DFT results

Compound & Space group & System & Theory & Remark & Result \\
\hline
Gd3AuO6 & P-1 & at 600 K & r2SCAN & - & median mean free path Λ of thermal energy carriers 39 nm; median v$_{g}$ (heat carriers) 2.6 km/s; κ-weighted median phonon relaxation time 13 ps \\
LaBi$_{2}$O$_{4}$Cl & No. 14 & - & r2SCAN & - & rigidity modulus 25 GPa; E-modulus 66 GPa \\
AuPS$_{2}$ & No. 6 & at 300 K & r2SCAN+rVV10 & - & third-order force as a percentage of the second-order force for classical thermal displacements 17; percent of heat-carrying phonon scattering due to four-phonon processes 16; percent of lattice heat conduction due to interband phonon tunneling 0.00 \\
Fe$_{3}$Al$_{2}$Si$_{3}$ & No. 2 & - & r2SCAN & - & rms atomic displacement of iron per Cartesian direction at 0 K 0.035 angstrom; rms atomic displacement of aluminum per Cartesian direction at 0 K 0.049 angstrom; rms atomic displacement of silicon per Cartesian direction at 0 K 0.045 angstrom \\
strontium gallium tantalate & No. 87 & Si at the Ga position & DD-RSH-CAM & further charges may be stable & (+/0) CTL above the VBM 5.88 eV; donor ionization energy (+/0) 1.10 eV \\
Mg$_{2}$MnIn$_{3}$S$_{8}$ & No. 12 & at 300 K & r2SCAN & - & lattice thermal conductivity κ$_{L}$ in the a direction 3.9 W/mK; b-axis lattice thermal conductivity 4.8 W/mK; κ$_{L}$,c 4.1 W/mK \\
InGa$_{2}$BAs$_{4}$ & No. 115 & - & MACE-MPA-0 (machine-learned potential) & - & B$_{0}$ 66 GPa \\
Na$_{3}$CeY$_{3}$Se$_{8}$ & No. 166 & - & r2SCAN+rVV10 & - & cell volume per atom 27 Å3/atom \\